DFT results

r²SCAN+rVV10 run on Ba4Sr2C9 (space group C2/m) finished: D_calc = 4.80 g/cm³, energy above the lowest-energy combination of other phases = 13 meV/atom, cohesive energy of the solid = 5.63 eV per atom